DFT results

When orthorhombic PtSn [#62] is calculated with r2SCAN, the reflectance (450 nm) is 57 %, the reflectance (550 nm) is 61 %, the reflectance (633 nm) is 58 % and the reflectance (650 nm) is 57 %.
When SrAl2Sb2 [R-3m] (at 300 K) is calculated with r2SCAN+rVV10, the lattice thermal conductivity is 10 W/(m K), the isotopically pure lattice thermal conductivity is 10 W/(m K), the lattice thermal conductivity in 100 nm grains is 6.6 W/(m K), the lattice thermal diffusivity is 7.9 mm²/s, the isochoric heat capacity is 1.30 MJ/(m³ K) and the heat capacity weighted anharmonic linewidth percent of frequency is 0.72.
When NbCo2Pt [P4/mmm] is calculated with r2SCAN, the states at Fermi level with spin-orbit coupling is 0.29 per eV per atom and the cohesive energy with spin-orbit coupling is 5.47 eV/atom.
When a Zn-on-Ti antisite (ZnTi) in rhombohedral zinc fluorotitanate [#148] is calculated with r2SCAN with HSE06 band edges (remark: further charges may be stable), the unpaired electrons (charge 0) is 2, the unpaired electrons (charge -1) is 1 and the unpaired electrons (charge -2) is 0.00.
When Ag3Cr(NH3)6(CN)6·2H2O [P-1] is calculated with r2SCAN+rVV10, the log moment slope with log volume is 0.02 and the hydrostatic bulk modulus is 19.0 GPa.
We ran r2SCAN on the (111) surface plane of bcc vanadium metal (12.0 Å slab) and found that its mean distance to the nearest neighbour is 2.422 Å, its distance between the film's outermost nuclei is 10.52 Å and its shortest distance between two atoms is 2.277 Å.
We ran r2SCAN with HSE06 band edges on a N substitutional on O (NO) in monoclinic YSc3O6 [#11] (Wyckoff site 2e at 0.92, 0.25, 0.59, growth conditions giving the lowest defect formation energy) and found that its formation energy with Fermi level at valence band top (charge +3) is -0.79 eV, its formation energy with Fermi level at valence band top (charge +2) is -0.49 eV, its formation energy with Fermi level at valence band top (charge 0) is 2.07 eV and its formation energy with Fermi level at valence band top (charge -1) is 3.93 eV.
When tetragonal LiCu2SbS4 [#121] is calculated with HSE06, the computed least direct gap is 1.51 eV, the computed band gap with spin-orbit coupling is 1.49 eV, the density is 3.91 g/cm³ and the energy above competing phases is -1 meV/atom.